Computed values

compound, space group, method, result
hexagonal MoNi3Co2, P-6m2, mBEEF, unit cell volume 68.83 Å³; number of formula units Z 1
tetragonal Ba2Au3GaSn4, P-4m2, r2SCAN, unit cell volume 263.8 Å³; number of formula units Z 1
Ba2LiO3, Immm, PBEsol, volume of the unit cell 199.6 Å³; number of atoms in the cell 12; volume per atom 16.64 Å³
SnPbGe2, R3m, LDA, unit cell volume (hexagonal axes) 339.2 Å³; number of atoms in the cell 12
trigonal TaTiSi, P3m1, r2SCAN, unit cell volume 49.91 Å³; number of formula units Z 1
L12 TaIr3, -, PET-OMAD-S (machine-learned potential), unit-cell volume (4 atoms) 58.51 Å³; volume per atom 14.63 Å³
monoclinic Ag2PbBr4, C2/m, MACE-MPA-0 (machine-learned potential), volume of the conventional unit cell (Z = 2) 492.1 Å³; volume per atom 35.15 Å³
orthorhombic Rb3Al3TiO8, Pnma, r2SCAN+rVV10, cell volume V 995.4 Å³; number of atoms in the cell 60